{"formula": "CuAsF5", "sg": "C2/c", "xc": "HSE06 hybrid DFT", "calculated smallest direct gap [eV]": 4.80}
{"formula": "tetragonal Sr4As2N", "sg": "I4/mmm", "xc": "r²SCAN+rVV10", "reflectivity for light of wavelength 450 nm [%]": 25, "reflectivity for light of wavelength 550 nm [%]": 19, "reflectivity for light of wavelength 633 nm [%]": 15, "reflectivity for light of wavelength 650 nm [%]": 14}
{"formula": "monoclinic aluminum oxide", "sg": "C2/m", "xc": "r2SCAN meta-GGA", "square root of the per-axis mean-square displacement (MSD) of Al at 0 K [Å]": 0.042, "square root of the per-axis mean-square displacement (MSD) of O at 0 K [Å]": 0.049}
{"formula": "rhombohedral CsNa2BiBr6", "sg": "R3", "xc": "r²SCAN+rVV10", "cell volume per atom [Å3/atom]": 34.1}
{"formula": "rhombohedral RuRh2Pt", "sg": "R-3m", "xc": "r2SCAN meta-GGA", "average Bader volume per Ru atom [Å³]": 13.3, "average Bader volume per Rh atom [Å³]": 13.7, "average Bader volume per Pt atom [Å³]": 15.6}
{"formula": "rhombohedral TlSrSBr", "sg": "R3m", "xc": "r²SCAN+rVV10", "E(VB) − E(VB−1) [eV]": 0.68}
{"formula": "rhombohedral LaPd4Al3", "sg": "R-3m", "xc": "r2SCAN meta-GGA", "cell volume per atom [Å3/atom]": 17.7}
{"formula": "AuTc(PO4)2", "sg": "P-1", "xc": "r2SCAN meta-GGA", "n(Au 5d) per atom summed over filled states": 9.2, "normalized first moment of the occupied Au 5d projected density of states about the VBM [eV]": -2.84, "n(Tc 4d) per atom summed over filled states": 4.7, "normalized first moment of the occupied Tc 4d projected density of states about the VBM [eV]": -3.72, "n(P 3p) per atom summed over filled states": 1.0, "normalized first moment of the occupied P 3p projected density of states about the VBM [eV]": -6.56}
{"formula": "In6TeS2Se3", "sg": "Cm", "case": "sheet, 1 layer", "xc": "r2SCAN meta-GGA", "hole effective mass (harmonic mean over directions) [m0]": 0.315}
{"formula": "tetragonal K2Na2SSe", "sg": "P4mm", "case": "iodine-on-sulfur substitution, 1/4 substitution", "xc": "r²SCAN+rVV10", "remark": "doubtful", "energy of substitution [eV]": 1.65}
{"formula": "Ta2V3C4", "sg": "C2/m", "xc": "r2SCAN meta-GGA", "Ta-site Vzz [×10²¹ V/m²]": -13.4, "EFG asymmetry (Ta)": 0.16, "magnitude of CQ(Ta) [MHz]": 1028, "highest ν_NQR(Ta) [MHz]": 220}
{"formula": "CuPt-ordered InGaP2", "sg": "R3m", "case": "phosphorus-on-indium antisite defect", "xc": "r²SCAN with HSE06 band edges", "remark": "further charges may be stable", "unpaired-electron count n_unp at a net charge of +2": 0.00, "unpaired-electron count n_unp at a net charge of +1": 1, "unpaired-electron count n_unp at a net charge of 0": 0.00}
{"formula": "tetragonal tungsten dioxide", "sg": "P42/mnm", "xc": "r²SCAN+U", "magnitude of the W spin magnetic moment with spin-orbit coupling [μ_B]": 0.99, "total spin magnetization with SOC [μB per formula unit]": 1.97}
{"formula": "tetragonal MgCd4Te5", "sg": "I-4m2", "xc": "GW (G₀W₀@r²SCAN)", "calculated band gap Eg [eV]": 2.13}
{"formula": "rhombohedral RbLi2SbI6", "sg": "R-3", "xc": "r²SCAN+rVV10", "n(Rb 4p) per atom summed over filled states": 6.0, "normalized first moment of the occupied Rb 4p projected density of states about the VBM [eV]": -10.34, "n(Sb 5s) per atom summed over filled states": 2.0, "normalized first moment of the occupied Sb 5s projected density of states about the VBM [eV]": -7.90, "n(Sb 5p) per atom summed over filled states": 2.4, "n(I 5p) per atom summed over filled states": 5.5}
{"formula": "monoclinic Sc4Cu2In5", "sg": "P2/m", "xc": "r2SCAN meta-GGA", "interband ε2 at 3 eV": 14, "interband ε2 at 5 eV": 7.9}
{"formula": "monoclinic Mg3Nb2O8", "sg": "C2/m", "xc": "r2SCAN meta-GGA", "convex hull distance ΔE_hull [meV per atom]": 47, "cohesive energy per atom [eV per atom]": 6.08, "crystal density [g/cm3]": 4.19}
{"formula": "monoclinic SrIn2I4", "sg": "C2/m", "case": "pressure: 2 GPa", "xc": "GGA-PBEsol", "lowest zone-center optical phonon frequency (negative if imaginary) [cm-1]": 28.00, "mean high-frequency relative permittivity": 6.535, "directionally averaged long-wavelength refractive index": 2.556}
{"formula": "tetragonal CrPd2Pt5", "sg": "I4/mmm", "xc": "r2SCAN meta-GGA", "elastic constant C11 [GPa]": 310, "elastic constant C12 [GPa]": 199, "elastic constant C13 [GPa]": 189, "elastic constant C33 [GPa]": 300, "elastic constant C44 [GPa]": 85.7, "elastic constant C66 [GPa]": 98.3}
{"formula": "triclinic silver dimolybdate", "case": "iron-on-molybdenum substitution, site multiplicity 2, Wyckoff letter i, coordinates 0.33, 0.32, 0.75", "xc": "r²SCAN with HSE06 band edges", "zero-phonon transition energy for hole capture by the q = -2 defect [eV]": 2.07, "relaxation energy E_rel (hole capture, initial charge -2) [eV]": 0.72, "average vibrational quantum for hole capture by a center of charge -2 [meV]": 50, "lower limit of the Huang-Rhys parameter for hole capture at q = -2": 14.4, "emission peak energy for radiative hole capture in charge state -2 [eV]": 1.35}
{"formula": "triclinic RbSbS2", "sg": "P-1", "case": "tin-on-antimony substitution, Wyckoff position 2i (0.28, 0.99, 0.59), at the chemical potential limit that most favours the defect", "xc": "r²SCAN+rVV10 with HSE06 band edges", "formation energy E_f of the defect with charge +1 for a Fermi level at the top of the valence band [eV]": -0.30, "formation energy E_f of the defect with charge 0 for a Fermi level at the top of the valence band [eV]": 0.48, "formation energy E_f of the defect with charge -1 for a Fermi level at the top of the valence band [eV]": 1.73}
{"formula": "kagome iron monostannide", "sg": "P6/mmm", "xc": "r2SCAN meta-GGA", "centroid of the Fe-projected phonon DOS [cm-1]": 195, "centroid of the Sn-projected phonon DOS [cm-1]": 123}
{"formula": "orthorhombic Ba2GdInSe5", "sg": "Cmc21", "xc": "r²SCAN+rVV10", "maximum phonon wavenumber [cm-1]": 249, "highest LO phonon frequency at Γ [cm-1]": 249, "⟨ωph⟩ [cm-1]": 116, "TD derived from the average phonon frequency [K]": 223, "maximum phonon gap [cm-1]": 22, "zero-point energy correction [meV per atom]": 21.6}
{"formula": "tetragonal Ti4Ru", "sg": "I4/m", "case": "fixed Zr4Ru cell", "xc": "HSE06 hybrid DFT", "mean density of states in a window of roughly ±0.2 eV centred on EF [states/eV per atom]": 0.933}